SrAlO3 [Pm-3m], +4.5% shear strain between [110] and [001] by PBEsol → wavenumber of the lowest-lying optical phonon at the Brillouin zone centre (negative if imaginary) 176.1 1/cm
MoP2 [Cmc21], -1% uniaxial strain along [100] by PBEsol → wavenumber of the lowest-lying optical phonon at the Brillouin zone centre (negative if imaginary) 216.8 1/cm
rhombohedral Cl4CuLi3 [R3m, No. 160] by HSE06 → wavenumber of the lowest-lying optical phonon at the Brillouin zone centre (negative if imaginary) 37.58 1/cm
CdZnSn2As4 [I-4] by PBEsol → wavenumber of the lowest-lying optical phonon at the Brillouin zone centre (negative if imaginary) 48.80 1/cm
orthorhombic SnO2 (tin dioxide) [Pmn2_1, No. 31] by r²SCAN (remark: doubtful: this method may have relaxed the cell to another structure than the given one) → wavenumber of the lowest-lying optical phonon at the Brillouin zone centre (negative if imaginary) 85.24 1/cm, mean clamped-ion dielectric constant 4.832; vs lab value: SnO2 (rutile, P42/mnm): electronic permittivity = 3.9
orthorhombic La2O4SeTeY2 [Amm2, No. 38], +2% isotropic strain within the (001) plane by r²SCAN → wavenumber of the lowest-lying optical phonon at the Brillouin zone centre (negative if imaginary) 44.80 1/cm, mean clamped-ion dielectric constant 5.913, n_∞ (orientational average) 2.432
trigonal SSe2TeZr2 [P3m1, No. 156] by HSE06+D3(BJ) → wavenumber of the lowest-lying optical phonon at the Brillouin zone centre (negative if imaginary) 34.05 1/cm
orthorhombic AgBa4NiO8 [Cmmm, No. 65] by SevenNet-0 (machine-learned potential) → wavenumber of the lowest-lying optical phonon at the Brillouin zone centre (negative if imaginary) 76.83 1/cm
Nb6AlBi [Pm-3] by r²SCAN → wavenumber of the lowest-lying optical phonon at the Brillouin zone centre (negative if imaginary) 95.14 1/cm
Zn2InNO2 [Cmc21] by HSE06 → wavenumber of the lowest-lying optical phonon at the Brillouin zone centre (negative if imaginary) 94.23 1/cm
monoclinic Hg2PbSSeTe [P2_1, No. 4], with the lattice vectors of CdHg2TeSSe by PBEsol → wavenumber of the lowest-lying optical phonon at the Brillouin zone centre (negative if imaginary) 18.14 1/cm
trigonal S2Te2WZr [P3m1, No. 156], under 6 GPa pressure by rVV10 → wavenumber of the lowest-lying optical phonon at the Brillouin zone centre (negative if imaginary) 32.28 1/cm
Nb2Mo2CN2 [Imm2] by SevenNet-0 (machine-learned potential) → wavenumber of the lowest-lying optical phonon at the Brillouin zone centre (negative if imaginary) -34.12 1/cm
Hf2ZrN [Cmmm] by MACE-MPA-0 (machine-learned potential) → wavenumber of the lowest-lying optical phonon at the Brillouin zone centre (negative if imaginary) 77.69 1/cm
Cd5S3Se2 [I-4m2], +2% uniaxial strain along [001] by r²SCAN → wavenumber of the lowest-lying optical phonon at the Brillouin zone centre (negative if imaginary) 35.76 1/cm
tetragonal LaNiO2 [P4/mmm, No. 123], -1.6% isotropic strain within the (001) plane by HSE06 (remark: doubtful) → wavenumber of the lowest-lying optical phonon at the Brillouin zone centre (negative if imaginary) -179.3 1/cm
monoclinic AgAuIn2Zr8 [C2/m, No. 12], +2% isotropic strain within the (001) plane by PBEsol → wavenumber of the lowest-lying optical phonon at the Brillouin zone centre (negative if imaginary) 68.59 1/cm
trigonal Ga3In3Lu2N8 [P3m1, No. 156], with the lattice vectors of Sc2In3Ga3N8 by PET-MAD-S 1.6 (machine-learned potential) → wavenumber of the lowest-lying optical phonon at the Brillouin zone centre (negative if imaginary) 28.71 1/cm
tetragonal AgCu2SbTe4 [I-42m, No. 121], under 2 GPa pressure by PBEsol → wavenumber of the lowest-lying optical phonon at the Brillouin zone centre (negative if imaginary) 33.03 1/cm
tetragonal AgInSc2 [P4/mmm, No. 123] by PBEsol → wavenumber of the lowest-lying optical phonon at the Brillouin zone centre (negative if imaginary) 13.66 1/cm
MgLuCu3Ag [R3m] by HSE06 → wavenumber of the lowest-lying optical phonon at the Brillouin zone centre (negative if imaginary) 83.31 1/cm
monoclinic CdPb3Se4 [C2/m, No. 12] by PBEsol → wavenumber of the lowest-lying optical phonon at the Brillouin zone centre (negative if imaginary) 47.80 1/cm
orthorhombic CGe2Si5 [Pmm2, No. 25] by MACE-MPA-0 (machine-learned potential) → wavenumber of the lowest-lying optical phonon at the Brillouin zone centre (negative if imaginary) 86.53 1/cm
Ta2CrIr [P4/mmm], at 16 GPa by HSE06 → wavenumber of the lowest-lying optical phonon at the Brillouin zone centre (negative if imaginary) 121.6 1/cm